Calculations on MnGe2I6 (C2/m) (on the lattice of MgGe2I6) with rVV10 (remark: without LO-TO splitting) yield a highest Γ-point phonon frequency of 164 cm-1.
With r²SCAN, we obtain for KInS (P2$_1$/m) (remark: without LO-TO splitting) a highest Γ-point phonon frequency of 224 cm-1.
With r²SCAN, we obtain for La$_4$BiSbSe$_2$ (P2/m) (remark: without LO-TO splitting) a highest Γ-point phonon frequency of 153 cm-1.
With r²SCAN, we obtain for Ba$_2$Cu$_5$F$_{14}$ (C2/c) (remark: has imaginary modes; without LO-TO splitting) a highest Γ-point phonon frequency of 551 cm-1.
With MACE-MPA-0+D3(BJ) (machine-learned potential), we obtain for CuSiAsS (R3m) (remark: without LO-TO splitting) a highest Γ-point phonon frequency of 468 cm-1.
Calculations on CuCd$_2$InS$_4$ (I$\bar{4}$2m) with GGA-PBEsol (remark: without LO-TO splitting) yield a highest Γ-point phonon frequency of 304 cm-1.
With BEEF-vdW, we obtain for Mg$_2$AlNbO$_6$ (Fm$\bar{3}$m) (remark: without LO-TO splitting) a highest Γ-point phonon frequency of 924 cm-1.
Calculations on Sn$_2$Cd$_3$STe$_4$ (R3m) with r²SCAN (remark: without LO-TO splitting) yield a highest Γ-point phonon frequency of 239 cm-1.